Crystal; Space group; Method; Result
YAlSe3; #40; r2SCAN+rVV10; "E_hull 35 meV/atom; atomization energy per atom 4.80 eV atom⁻¹; mass per unit volume 4.06 g cm⁻³"
SrNpO3; #74; r2SCAN; "E_hull 20 meV/atom; atomization energy per atom 6.35 eV atom⁻¹; mass per unit volume 7.72 g cm⁻³; spin-orbit-corrected formation energy per atom -3.415 eV atom⁻¹"